Calculated properties

1. lithium scandium antimonide LiScSb (space group P4/nmm): DFT (r2SCAN) ΔE (half-Heusler) 163 meV atom⁻¹